Simulation summary

olivine-type sodium tetrachlorozincate was studied in r2SCAN, where its volume of the unit cell (Z = 4) equals 700.6 Å³ and its volume per atom equals 25.02 Å³.
Within PET-OMat-S (machine-learned potential), Sc2BC2 [I4/mmm] is found to have a volume of the conventional unit cell of 119.0 Å³ and a number of formula units Z of 2.